DFT results

ReTaTi4 in P4/mmm, tetragonal | r2SCAN | total magnetic moment: 0.00 μB per formula unit
InVO3 in R3c, rhombohedral | TPSS | total magnetic moment: 2.00 μB per formula unit
Ti2C in R-3m | r2SCAN | total magnetic moment: 0.00 μB per formula unit
AlCoRu in Cmcm, orthorhombic | WC (remark: another spin order may be lower) | total magnetic moment: 1.85 μB per formula unit